DFT results

1. Rh$_{2}$VGe [No. 63]: r2SCAN+SOC magnetic anisotropy constant 0.53 MJ/m³, magnetic anisotropy energy 0.18 meV per magnetic atom
2. HfNbIn2 [P4/mmm]: r2SCAN meta-GGA mean interband ε2 from 800 to 2500 nm 33
3. Y$_{3}$FeCo$_{6}$Ni$_{2}$ [No. 166]: r2SCAN meta-GGA energy of formation -0.13 eV/atom
4. C$_{52}$H$_{32}$N$_{6}$ [No. 2], pressurized to 0.5 GPa: HSE06+D3 calculated smallest direct gap 2.388 eV